Computed values

- orthorhombic CuAlSnS4 (space group Imma, orthorhombic): r²SCAN unit-cell volume 531.4 Å³, number of formula units Z 4, volume per atom 18.98 Å³
- WV2C2 (space group R-3m): SevenNet-0 (machine-learned potential) unit-cell volume (hexagonal axes) 163.3 Å³, number of atoms in the cell 15, volume per atom 10.89 Å³
- monoclinic AlSbP2Cl2 (space group P2/m, monoclinic): PET-MAD-S 1.6 (machine-learned potential) unit-cell volume 134.5 Å³, number of formula units Z 1, volume per atom 22.42 Å³
- triclinic InTi3N5 (space group P-1, triclinic): r²SCAN unit-cell volume (Z = 4) 410.4 Å³
- antifluorite Li2O: r²SCAN+D4 unit-cell volume 94.80 Å³, number of atoms in the cell 12
- triclinic NiRh2F12 (space group P-1, triclinic): r²SCAN+U+rVV10 unit-cell volume 181.2 Å³, number of atoms in the cell 15, volume per atom 12.08 Å³
- trigonal In5GaN6 (space group P31m, trigonal): LDA unit-cell volume 172.3 Å³, number of atoms in the cell 12
- monoclinic CaGeP2S6 (space group Pc, monoclinic): r²SCAN+rVV10 unit-cell volume 436.0 Å³, number of atoms in the cell 20
- Ta2NbWO8 (space group P-1): MACE-MPA-0 (machine-learned potential) (remark: doubtful: it relaxed to a cell whose proportions differ from the given one's by over 8%) unit-cell volume (Z = 1) 148.1 Å³
- hexagonal HfB2: r²SCAN unit-cell volume (3 atoms) 29.64 Å³
- tetragonal CuCl2 (space group P4/mmm, tetragonal): PBE+D4 unit-cell volume (Z = 1) 75.09 Å³
- monoclinic Li8Ta7MoO24 (space group Cm, monoclinic): r²SCAN unit-cell volume (Z = 2) 818.4 Å³
- rhombohedral Au3Ag2Sn (space group R32, rhombohedral): PBEsol unit-cell volume (hexagonal axes) 318.6 Å³, number of formula units Z 3
- triclinic In3WO6 (space group P-1, triclinic): r²SCAN+rVV10 unit-cell volume 281.6 Å³, number of atoms in the cell 20
- monoclinic NiPt2O6 (space group C2/c, monoclinic): r²SCAN+U unit-cell volume 1804 Å³, number of formula units Z 16
- orthorhombic ScAg (space group Cmcm, orthorhombic): AM05 unit-cell volume 158.8 Å³, number of formula units Z 4, volume per atom 19.85 Å³